DFT results

When rhombohedral Sr-La-Ru compound SrLa2Ru in R3m is calculated with DFT (r2SCAN), the Js is 0.013 T.
When CuMg2(PO4)2 in P-1 is calculated with r2SCAN+U, the Js is 0.081 T.
We ran DFT (r2SCAN) on tetragonal Mn2Co5GeB2 in P4/mbm and found that its Js is 1.15 T and its spin polarization at EF is 10 %.
We ran DFT (r2SCAN) on monoclinic BaCeMnN4 (barium cerium manganese nitride) in P2_1/m and found that its Js is 0.10 T and its spin polarization at EF is 100 %.
When FeNi6Al3 in P21/m is calculated with DFT (r2SCAN), the Js is 0.47 T and the spin polarization at EF is -27 %.
We ran r2SCAN+U on monoclinic Tl2NpBr2Cl4 in C2/m and found that its Js is 0.12 T.
When cubic K2PaWO6 (potassium protactinium tungsten oxide) in Fm-3m is calculated with DFT (r2SCAN), the Js is 0.081 T and the spin polarization at EF is 100 %.
When orthorhombic LaCoGe3 (lanthanum cobalt germanide) in Cmmm is calculated with DFT (r2SCAN), the Js is 0.074 T and the spin polarization at EF is -12 %.
We ran DFT (r2SCAN) on rhombohedral Y6VO12 (yttrium vanadium oxide) in R-3 and found that its Js is 0.047 T and its spin polarization at EF is -100 %.
We ran DFT (r2SCAN) on Fe3InSn5 in P6/mmm and found that its Js is 0.43 T and its spin polarization at EF is 2 %.
We ran DFT (r2SCAN) on orthorhombic Ti-W-Fe compound Ti6WFe5 in Immm and found that its Js is 0.22 T and its spin polarization at EF is -35 %.
When orthorhombic BaNiUSe3 (barium nickel uranium selenide) in Cmcm is calculated with r2SCAN+rVV10, the Js is 0.15 T.
When orthorhombic Sc-Ru-Sn compound Sc8RuSn2 in Immm is calculated with DFT (r2SCAN), the Js is 0.22 T and the spin polarization at EF is 37 %.
When Mn9Fe4Ga11 in Cmmm is calculated with DFT (r2SCAN), the Js is 0.13 T and the spin polarization at EF is -3 %.
We ran r2SCAN+U on tetragonal PaU4O10 (protactinium uranium oxide) in I4/m and found that its Js is 0.51 T and its spin polarization at EF is 100 %.
We ran r2SCAN+U on monoclinic CuIrTeO6 in C2/c and found that its Js is 0.23 T and its spin polarization at EF is -100 %.
When tetragonal FePd9Sb2 (iron palladium antimonide) in P4/mmm is calculated with DFT (r2SCAN), the Js is 0.27 T and the spin polarization at EF is -58 %.
We ran DFT (r2SCAN) on monoclinic Sr2InHfO6 (strontium indium hafnium oxide) in P2_1/c and found that its Js is 0.084 T and its spin polarization at EF is -100 %.
When orthorhombic YMnC2 (yttrium manganese carbide) in Amm2 is calculated with DFT (r2SCAN), the Js is 0.57 T and the spin polarization at EF is -23 %.
We ran r2SCAN+rVV10 on monoclinic EuAl2Cl8 (europium aluminum chloride) in P2/c and found that its Js is 0.28 T.
We ran DFT (r2SCAN) on Ba2Ag in C2/m and found that its Js is 0.014 T and its spin polarization at EF is 1 %.
When cubic V-Mn-Fe compound VMnFe2 in F-43m is calculated with DFT (r2SCAN), the Js is 1.27 T and the spin polarization at EF is -59 %.
We ran DFT (r2SCAN) on Ni3Pt2 in I4/mmm and found that its Js is 0.54 T and its spin polarization at EF is -67 %.
We ran DFT (r2SCAN) on CaP3O9 in C2221 and found that its Js is 0.067 T.
When orthorhombic CsUTe6 (cesium uranium telluride) in Pnma is calculated with r2SCAN+rVV10, the Js is 0.079 T.
We ran DFT (r2SCAN) on NiRh2Pt9 in P4/mmm and found that its Js is 0.45 T and its spin polarization at EF is -25 %.
When monoclinic CuPdF4 (copper palladium fluoride) in P2_1/c is calculated with r2SCAN+U, the Js is 0.15 T.
When monoclinic Ni8Pt2Si (nickel platinum silicide) in C2/m is calculated with DFT (r2SCAN), the Js is 0.43 T and the spin polarization at EF is -59 %.
When tetragonal Pt-Ni-In compound Pt2NiIn in I4/mmm is calculated with DFT (r2SCAN), the Js is 0.19 T and the spin polarization at EF is -47 %.
When monoclinic Ni13Al4Sb2Si2O28 in C2/m is calculated with r2SCAN+U, the Js is 0.32 T.
We ran r2SCAN+U on monoclinic Rb3NpF6 (rubidium neptunium fluoride) in P2_1/c and found that its Js is 0.21 T.
We ran r2SCAN+rVV10 on rhombohedral Ba-Sr-Zn-Ga compound Ba2SrZn2Ga2 in R-3m and found that its Js is 0.016 T and its spin polarization at EF is 49 %.